Calculated properties

Q: What does a learned potential, on slabs that it relaxed and DFT didn't give for Hf₆Sb₂N (P2₁2₁2)?
A: The area-weighted surface energy of the Wulff shape (MLIP-relaxed slabs, no DFT relaxation) is 1.06 J/m^2, the percentage area of the dominant form in the equilibrium habit, from slabs optimised with a machine-learned interatomic potential and not DFT is 59 %, the flatness of the Wulff construction from slabs optimized with a machine-learned interatomic potential and not with DFT is 2.79, the elongation of the Wulff construction from slabs optimized with a machine learning interatomic potential but not with DFT is 1.01 and the sphericity of the equilibrium crystal shape from slabs relaxed with a machine-learning potential rather than DFT is 0.75.